Computed values

We ran r2SCAN with HSE06's shift on amorphous In85Sn10Ga5 oxide (remark: a learned potential made the glass) and found that its refractive index at 633 nm is 2.134. When amorphous tin zinc gallium germanium oxide (Sn0.66Zn0.15Ga0.12Ge0.07O1.79) is calculated with r2SCAN with HSE06's shift (remark: a learned potential made the glass), the refractive index at 633 nm is 2.040. We ran r2SCAN with HSE06's shift on amorphous zinc gallium oxide (Zn0.56Ga0.44O1.22) (remark: a learned potential made the glass) and found that its refractive index at 633 nm is 1.958. When amorphous Ga39Sn34Zn27 oxide is calculated with r2SCAN with HSE06's shift (remark: a learned potential made the glass), the refractive index at 633 nm is 2.005. When amorphous Si86N14 at 2.393 g/cm³ is calculated with r2SCAN with HSE06's shift (remark: a learned potential made the glass; this method failed a lab check: refractive index), the refractive index at 633 nm is 4.036.